Simulation summary

CsCuS (#62); r2SCAN+rVV10; total magnetic moment per formula unit 0.00 μB
Rb2NaIrF6 (Fm-3m); DFT (r2SCAN); total magnetic moment per formula unit 0.00 μB
Cu₂Ga₂Se₃S (#5); HSEsol; total magnetic moment per formula unit 0.00 μB
CaAl2O4 (P21/m); DFT (r2SCAN); total magnetic moment per formula unit 0.00 μB
yttrium oxyiodide (#12); r2SCAN+D4; total magnetic moment per formula unit 0.00 μB
Sr3Co2O4Cl2 (I4/mmm); DFT (r2SCAN) (remark: other calculations of this phase find no net moment); total magnetic moment per formula unit 4.74 μB
Sr2RuNbO6 (P4/mmm); DFT-PBE; total magnetic moment per formula unit 0.72 μB
CoRuF₆ (#148); DFT (r2SCAN); total magnetic moment per formula unit 0.00 μB
anatase hafnium oxide; hybrid DFT (HSE06); total magnetic moment per formula unit 0.00 μB
Ba₅OS₄ (#166); DFT (r2SCAN); total magnetic moment per formula unit 0.00 μB
ScTi₅N₃ (#12); DFT-PBEsol; total magnetic moment per formula unit 0.00 μB
conichalcite (calcium copper arsenate hydroxide); r2SCAN+U; total magnetic moment per formula unit 0.00 μB
Mn₃FeIr₁₂ (#229); DFT-PBEsol (remark: doubtful; another spin order may be lower); total magnetic moment per formula unit 5.67 μB
TiS (P63/mmc); DFT-PBEsol; total magnetic moment per formula unit 0.00 μB
Rb₂KMg₂F₇ (#139); r2SCAN+rVV10; total magnetic moment per formula unit 0.00 μB
CrFeCoNi (#25); DFT-PBEsol (remark: another spin order may be lower); total magnetic moment per formula unit 2.37 μB
KAg₇B₂₄O₄₀ (#1); r2SCANh; total magnetic moment per formula unit 0.00 μB
Mn₂Ni₄Zn₃ (#12); HISS (remark: another spin order may be lower); total magnetic moment per formula unit 9.83 μB
Lu₂MgS₄ thiospinel; DFT (r2SCAN); total magnetic moment per formula unit 0.00 μB
NbRuW17S35 (P3m1); r2SCAN+rVV10 (remark: the magnetic order is undecided); total magnetic moment per formula unit 2.69 μB
KHfF₅ (#15); DFT (r2SCAN); total magnetic moment per formula unit 0.00 μB
Cr2TaO6 (P21); r2SCAN+U+rVV10; total magnetic moment per formula unit 5.00 μB
Co₂Ag₃Ru (#10); DFT-PBE (remark: another spin order may be lower); total magnetic moment per formula unit 4.00 μB
La3NbS5 (P63/mcm); r2SCAN+rVV10; total magnetic moment per formula unit 0.00 μB